Simulation summary

We ran r²SCAN+rVV10 on Na$_8$SnSb$_4$ in Fd$\bar{3}$m, cubic and found that its highest phonon frequency is 204 cm-1, its highest longitudinal phonon frequency at gamma is 204 cm-1, its mean phonon frequency is 120 cm-1, its Debye temperature of the mean phonon frequency is 229 K, its widest phonon gap is 0 cm-1 and its zero point energy is 22.2 meV/atom. When In$_3$SbS$_2$ in Pmn2$_1$, orthorhombic is calculated with r²SCAN+rVV10, the highest phonon frequency is 255 cm-1, the mean phonon frequency is 117 cm-1, the Debye temperature of the mean phonon frequency is 224 K, the widest phonon gap is 0 cm-1, the zero point energy is 21.7 meV/atom and the isochoric specific heat at 298 K is 0.273 J/(g K). We ran r²SCAN on Ti5GeSb2 in I4/mcm and found that its highest phonon frequency is 340 cm-1, its mean phonon frequency is 194 cm-1, its Debye temperature of the mean phonon frequency is 372 K, its widest phonon gap is 0 cm-1, its zero point energy is 36.0 meV/atom and its isochoric specific heat at 298 K is 0.332 J/(g K). We ran r²SCAN on AgMnSe$_2$ in R3m, rhombohedral and found that its highest phonon frequency is 237 cm-1, its mean phonon frequency is 121 cm-1, its Debye temperature of the mean phonon frequency is 233 K, its widest phonon gap is 16 cm-1, its zero point energy is 22.6 meV/atom and its isochoric specific heat at 298 K is 0.300 J/(g K). We ran r²SCAN on Sr2HfSnO6 in P21/c and found that its highest phonon frequency is 790 cm-1, its mean phonon frequency is 308 cm-1, its Debye temperature of the mean phonon frequency is 591 K, its widest phonon gap is 94 cm-1, its zero point energy is 57.3 meV/atom and its isochoric specific heat at 298 K is 0.356 J/(g K). We ran r²SCAN on RbHB$_2$P$_2$O$_9$ in P2$_1$/c, monoclinic and found that its highest phonon frequency is 2218 cm-1, its highest longitudinal phonon frequency at gamma is 2218 cm-1, its mean phonon frequency is 637 cm-1, its Debye temperature of the mean phonon frequency is 1223 K, its widest phonon gap is 706 cm-1 and its zero point energy is 118.5 meV/atom. When MgGaAlTe$_2$Se$_2$ in P1, triclinic is calculated with r²SCAN+rVV10, the highest phonon frequency is 368 cm-1, the highest longitudinal phonon frequency at gamma is 368 cm-1, the mean phonon frequency is 170 cm-1, the Debye temperature of the mean phonon frequency is 326 K, the widest phonon gap is 33 cm-1 and the zero point energy is 31.6 meV/atom. We ran r²SCAN+rVV10 on Pb2Bi2Te5 in P-3m1 (remark: may be too low, without LO-TO splitting) and found that its highest phonon frequency is 139 cm-1. When TiV$_3$O$_9$ in Cc, monoclinic is calculated with r²SCAN+U, the highest phonon frequency is 1009 cm-1, the mean phonon frequency is 389 cm-1, the Debye temperature of the mean phonon frequency is 747 K, the widest phonon gap is 146 cm-1, the zero point energy is 72.4 meV/atom and the isochoric specific heat at 298 K is 0.691 J/(g K). When Na$_2$MgSiO$_4$ in Pna2$_1$, orthorhombic is calculated with r²SCAN, the highest phonon frequency is 1006 cm-1, the highest longitudinal phonon frequency at gamma is 1006 cm-1, the mean phonon frequency is 406 cm-1, the Debye temperature of the mean phonon frequency is 779 K, the widest phonon gap is 236 cm-1 and the zero point energy is 75.5 meV/atom. We ran r²SCAN on Dy2O2S in P-3m1 and found that its highest phonon frequency is 561 cm-1, its highest longitudinal phonon frequency at gamma is 560 cm-1, its mean phonon frequency is 275 cm-1, its Debye temperature of the mean phonon frequency is 527 K, its widest phonon gap is 0 cm-1 and its zero point energy is 51.1 meV/atom. We ran r²SCAN+U on SrBiMnFeO$_6$ in R3, rhombohedral and found that its highest phonon frequency is 704 cm-1, its mean phonon frequency is 316 cm-1, its Debye temperature of the mean phonon frequency is 607 K, its zero point energy is 58.8 meV/atom and its isochoric specific heat at 298 K is 0.399 J/(g K). When IrSe$_2$F in R3m, rhombohedral is calculated with r²SCAN+rVV10, the highest phonon frequency is 605 cm-1, the highest longitudinal phonon frequency at gamma is 605 cm-1, the mean phonon frequency is 202 cm-1, the Debye temperature of the mean phonon frequency is 387 K, the widest phonon gap is 242 cm-1 and the zero point energy is 37.5 meV/atom. When NaLi$_2$Ba$_3$H$_9$ in P$\bar{3}$m1, trigonal is calculated with r²SCAN, the highest phonon frequency is 1179 cm-1, the mean phonon frequency is 533 cm-1, the Debye temperature of the mean phonon frequency is 1022 K, the widest phonon gap is 76 cm-1, the zero point energy is 99.1 meV/atom and the isochoric specific heat at 298 K is 0.489 J/(g K). When EuTmCuS$_3$ in Cmcm, orthorhombic is calculated with r²SCAN (remark: has imaginary modes; may be too low, without LO-TO splitting), the highest phonon frequency is 305 cm-1. We ran r²SCAN+U on PdCr$_2$O$_6$ in Pnnm, orthorhombic and found that its highest phonon frequency is 689 cm-1, its highest longitudinal phonon frequency at gamma is 689 cm-1, its mean phonon frequency is 421 cm-1, its Debye temperature of the mean phonon frequency is 807 K, its widest phonon gap is 0 cm-1 and its zero point energy is 78.2 meV/atom. When CoAs$_2$O$_6$ in P$\bar{3}$1m, trigonal is calculated with r²SCAN+U, the highest phonon frequency is 781 cm-1, the highest longitudinal phonon frequency at gamma is 759 cm-1, the mean phonon frequency is 444 cm-1, the Debye temperature of the mean phonon frequency is 851 K, the widest phonon gap is 0 cm-1 and the zero point energy is 82.5 meV/atom. We ran r²SCAN on δ-aluminum oxyhydroxide in Pmn2$_1$, orthorhombic and found that its highest phonon frequency is 2934 cm-1, its highest longitudinal phonon frequency at gamma is 2934 cm-1, its mean phonon frequency is 792 cm-1, its Debye temperature of the mean phonon frequency is 1520 K, its widest phonon gap is 1235 cm-1 and its zero point energy is 147.3 meV/atom. We ran r²SCAN on bismuth orthoborate in P2$_1$/c, monoclinic and found that its highest phonon frequency is 1355 cm-1, its highest longitudinal phonon frequency at gamma is 1355 cm-1, its mean phonon frequency is 472 cm-1, its Debye temperature of the mean phonon frequency is 905 K, its widest phonon gap is 245 cm-1 and its zero point energy is 87.8 meV/atom. When magnesium tetrachloroaluminate in C2/c, monoclinic is calculated with r²SCAN+rVV10, the highest phonon frequency is 577 cm-1, the highest longitudinal phonon frequency at gamma is 577 cm-1, the mean phonon frequency is 217 cm-1, the Debye temperature of the mean phonon frequency is 416 K, the widest phonon gap is 90 cm-1 and the zero point energy is 40.4 meV/atom. When Cu$_3$Al in Pmmn, orthorhombic is calculated with r²SCAN, the highest phonon frequency is 317 cm-1, the mean phonon frequency is 191 cm-1, the Debye temperature of the mean phonon frequency is 367 K, the widest phonon gap is 66 cm-1, the zero point energy is 35.6 meV/atom and the isochoric specific heat at 298 K is 0.424 J/(g K). When Na$_4$Mg(SCN)$_6$ in P$\bar{3}$1c, trigonal is calculated with r²SCAN, the highest phonon frequency is 2176 cm-1, the highest longitudinal phonon frequency at gamma is 2173 cm-1, the mean phonon frequency is 437 cm-1, the Debye temperature of the mean phonon frequency is 838 K, the widest phonon gap is 1310 cm-1 and the zero point energy is 81.2 meV/atom. When Sr3MgGeN4 in Pnna is calculated with r²SCAN, the highest phonon frequency is 665 cm-1, the highest longitudinal phonon frequency at gamma is 665 cm-1, the mean phonon frequency is 303 cm-1, the Debye temperature of the mean phonon frequency is 581 K, the widest phonon gap is 7 cm-1 and the zero point energy is 56.3 meV/atom. When PbIF in P4/nmm is calculated with r²SCAN+rVV10, the highest phonon frequency is 334 cm-1, the highest longitudinal phonon frequency at gamma is 334 cm-1, the mean phonon frequency is 111 cm-1, the Debye temperature of the mean phonon frequency is 214 K, the widest phonon gap is 39 cm-1 and the zero point energy is 20.7 meV/atom.